First-principles data

WC run on monoclinic Ag2CuAsS4 (C2) (remark: doubtful: it includes the strain energy of another functional's geometry) finished: E_mix (ref. Cu3AsS4 and Ag3AsS4, both I-42m) = -6.059 meV per atom